When CaMg30CoO32 [P4/mmm] is calculated with r²SCAN+U, the electron effective mass mn* (density of states) is 9.4 m0, the effective density of states in the conduction band at 300 K is 7.3e+20 cm⁻³, the gap to the next-higher conduction band in the same spin channel is 1.00 eV, the ΔE from CBM to opposite-spin CBM is 1.03 eV, the valence-band hole effective mass is 2.1 m0 and the valence band DOS mass is 3.5 m0. We ran r²SCAN on CsKCN2 [#8] and found that its electron effective mass mn* (density of states) is 0.62 m0, its effective density of states in the conduction band at 300 K is 1.2e+19 cm⁻³, its E_CB2 − E_CB1 is 0.80 eV, its valence-band hole effective mass is 2.4 m0, its valence band DOS mass is 6.3 m0 and its effective density of states in the valence band at 300 K is 3.9e+20 cm⁻³. We ran r²SCAN+U+rVV10 on Cs3TlCo2Br8 [#164] and found that its electron effective mass mn* (density of states) is 14 m0, its effective density of states in the conduction band at 300 K is 1.3e+21 cm⁻³, its gap to the next-higher conduction band in the same spin channel is 0.23 eV, its valence-band hole effective mass is 4.2 m0, its valence band DOS mass is 5.2 m0 and its effective density of states in the valence band at 300 K is 2.9e+20 cm⁻³. We ran r²SCAN+rVV10 on Rb4Pr3BiS8 [R-3m] and found that its electron effective mass mn* (density of states) is 1.1 m0, its effective density of states in the conduction band at 300 K is 2.9e+19 cm⁻³, its E_CB2 − E_CB1 is 0.00 eV, its valence-band hole effective mass is 1.7 m0, its valence band DOS mass is 6.9 m0 and its effective density of states in the valence band at 300 K is 4.5e+20 cm⁻³. We ran r²SCAN+rVV10 on K3IBrCl [P21/m] and found that its electron effective mass mn* (density of states) is 0.40 m0, its effective density of states in the conduction band at 300 K is 6.3e+18 cm⁻³, its E_CB2 − E_CB1 is 1.15 eV, its valence-band hole effective mass is 1.7 m0, its valence band DOS mass is 3.8 m0 and its effective density of states in the valence band at 300 K is 1.8e+20 cm⁻³. When BaMgSnAs2 [#36] is calculated with r²SCAN+rVV10, the electron effective mass mn* (density of states) is 1.6 m0, the effective density of states in the conduction band at 300 K is 5.1e+19 cm⁻³, the E_CB2 − E_CB1 is 0.00 eV, the valence-band hole effective mass is 0.59 m0, the valence band DOS mass is 0.90 m0 and the effective density of states in the valence band at 300 K is 2.1e+19 cm⁻³. We ran r²SCAN on YVPt2Sn2 [#31] and found that its electron effective mass mn* (density of states) is 2.7 m0, its effective density of states in the conduction band at 300 K is 1.1e+20 cm⁻³, its E_CB2 − E_CB1 is 0.00 eV, its valence-band hole effective mass is 1.4 m0, its valence band DOS mass is 2.1 m0 and its effective density of states in the valence band at 300 K is 7.5e+19 cm⁻³. We ran r²SCAN on NaCuZr2F11 [#2] and found that its electron effective mass mn* (density of states) is 14 m0, its effective density of states in the conduction band at 300 K is 1.3e+21 cm⁻³, its gap to the next-higher conduction band in the same spin channel is 2.98 eV, its ΔE from CBM to opposite-spin CBM is 3.05 eV, its valence-band hole effective mass is 26 m0 and its valence band DOS mass is 16 m0.